DFT results

[PBEsol] perovskite KNiF3 (Pm-3m), Al substituting for Ni, 1 in 6 (remark: doubtful: the moment doesn't fit the electron count, so bands are partly filled on this k-mesh): net spin moment of the cell = 1.303 μB, largest spin moment on one atom = 1.470 μB
[r2SCAN] orthorhombic Rb2H2SeO2Cl4 (Cmc2_1, no. 36), substitutional F on the O site (3-fold site), 1 in every 8 substituted: net spin moment of the cell = 1 μB, largest spin moment on one atom = 0.447 μB
[r²SCAN+D3(BJ)] rhombohedral InAl3P3As (R3m, no. 160), neutral In-site vacancy, 32-site supercell (remark: doubtful: the moment doesn't fit the electron count, so bands are partly filled on this k-mesh): net spin moment of the cell = 1.152 μB, largest spin moment on one atom = 0.280 μB
[vdW-DF-C09] monoclinic zirconium sulfide (ZrS3) (P2_1/m, no. 11), substitutional Co on the S site (site 1 of 3), 1 in every 24 substituted: net spin moment of the cell = 1 μB, largest spin moment on one atom = 0.984 μB
[r2SCAN] trigonal strontium platinum tungsten oxide (SrPtWO6) (P312, no. 149), neutral interstitial F atom, 27-site supercell: net spin moment of the cell = 1 μB, largest spin moment on one atom = 0.397 μB
[PBEsol] WO2F2, substitutional Nb on the W site in a sheet, 25% Nb doping (remark: doubtful: the moment doesn't fit the electron count, so bands are partly filled on this k-mesh): net spin moment of the cell = 1.125 μB, largest spin moment on one atom = 0.391 μB
[PBEsol] trigonal SnGe12Si3 (P3m1, no. 156), neutral Ge-site vacancy (site 5 of 12), 64-site supercell (remark: doubtful): net spin moment of the cell = 0.220 μB, largest spin moment on one atom = 0.036 μB
[r²SCAN+D4] In2Ga4Te5Se, As substituting for Te (site 3 of 5) in a sheet, 1 in 15 (remark: doubtful): net spin moment of the cell = 0.500 μB, largest spin moment on one atom = 0.063 μB
[PBEsol] cubic MgFeRhPt intermetallic (F-43m, no. 216), substitutional Ag on the Rh site, 1 in every 8 substituted (remark: doubtful): net spin moment of the cell = 31.51 μB
[vdW-DF-cx] 4H-SnS2 (P63mc), Ag substituting for Sn, 1 in 8 (remark: doubtful): net spin moment of the cell = 0.386 μB, largest spin moment on one atom = 0.051 μB
[r2SCAN] cubic CdTe, substitutional Nb on the Cd site, 12.5% Nb doping: net spin moment of the cell = 2.926 μB, largest spin moment on one atom = 1.978 μB
[r2SCAN] rhombohedral lanthanum yttrium oxide (LaY3O6) (R3, no. 146), neutral Y-site vacancy (site 1 of 3), 30-site supercell: net spin moment of the cell = 3 μB, largest spin moment on one atom = 0.632 μB